Calculated properties

We ran DFT (r2SCAN) on NaEuGeO₄ (Pnma, No. 62) and found that its bulk modulus K is 88 GPa.
When I4₁md niobium phosphide (001)/F4̄3m gallium nitride (110) is calculated with r²SCAN+rVV10, the closest atomic contact across the interface is 2.15 Å.
When P4/nmm AcOBr(001) on P-4m2 AlInAs2(001) [zincblende (100)] is calculated with r²SCAN+rVV10, the work of separation W_sep is 0.40 J/m^2, the closest atomic contact across the interface is 3.09 Å and the interface dipole barrier is -0.18 eV.
We ran DFT (r2SCAN) on NaSO₂ (P2/c, No. 13) and found that its EFG tensor eigenvalue Vzz for Na is 1.03 ×10²¹ V/m², its ηQ(Na) is 0.86, its magnitude of the Na quadrupole coupling constant is 2.60 MHz, its highest NQR transition frequency for Na is 1.45 MHz, its EFG tensor eigenvalue Vzz for S is -14.1 ×10²¹ V/m² and its ηQ(S) is 0.83.
When CuZnF4 (I-4) is calculated with DFT (r2SCAN), the calculated smallest direct band-gap energy Eg,dir is 2.73 eV.
We ran DFT (r2SCAN) on Fe₂CoNiB₄ (Amm2, No. 38) (-0.5% biaxial strain in the (010) plane) and found that its net spin moment is 0.24 μB per atom.
We ran DFT-PBEsol on Ga₂B₄N₃P₃ (P3m1, No. 156) and found that its mean atomic volume is 10.8 Å^3/atom.
We ran r²SCAN with HSE06's shift on a-Hf₀.₅₄Si₀.₂₄Ta₀.₂₂O₂.₁₁ (remark: a learned potential made the glass) and found that its calculated band gap energy by the Tauc method is 5.079 eV and its n at 633 nm is 1.937.
We ran DFT (r2SCAN) on the simmonsite Na₂LiAlF₆(001) surface (top layer F, then 2 Na and, on the other side, top layer 2 F, then LiAl) and found that its mean specific surface energy is 0.70 J/m^2, its energy of occupied surface states above the valence band maximum is 0.88 eV and its average tensile surface stress (τ11 + τ22)/2 is 0.5 N/m.
When n-type carriers in SnSiF₆ (Fm3̄m, No. 225) is calculated with r²SCAN + spin-orbit coupling, the Seebeck coefficient S at T = 300 K and doping concentration 1e+18 cm⁻³ is -588 μV K⁻¹, the Seebeck coefficient S at T = 300 K and doping concentration 1e+19 cm⁻³ is -390 μV K⁻¹, the Seebeck coefficient S at T = 300 K and doping concentration 1e+20 cm⁻³ is -201 μV K⁻¹ and the Seebeck coefficient S at T = 300 K and doping concentration 1e+21 cm⁻³ is -62 μV K⁻¹.
We ran r²SCAN, against HSE06's band edges on Pb_Ti in cubic STO (Pm3̄m, No. 221) and found that its defect donor level below the conduction band edge is 3.20 eV, its acceptor ionization energy ΔEA from the valence band edge is 3.08 eV and its deepest defect level measured from the nearest band edge is 0.26 eV.
We ran r²SCAN+rVV10 on stannite Cu2HgGeTe4 (I-42m) and found that its enthalpy of formation is -0.12 eV atom⁻¹.
We ran DFT (r2SCAN) on Pb₃Cu₃(PO₄)₄ (C2/c, No. 15) and found that its mean atomic volume is 13.5 Å^3/atom.
When RhGeSe₄ (C2/m, No. 12) is calculated with r²SCAN+rVV10, the C46 is -27.7 GPa.
When CoTi(SO₄)₃ (Cc, No. 9) is calculated with r²SCAN+U, the effective electron mass at 6° to the ab-plane normal is 4.9 m₀, the conduction-band effective mass along b is 5.7 m₀ and the electron effective mass along a direction 6° from [100] is 6.0 m₀.
We ran r²SCAN shifted to the HSE06 gap on Ba₄CuNb₃O₁₂ (Im3̄m, No. 229) and found that its direct absorption coefficient at 589 nm is 0.44 per μm and its theoretical maximum power conversion efficiency of a 0.5 μm thick solar cell from direct absorption is 16.3 %.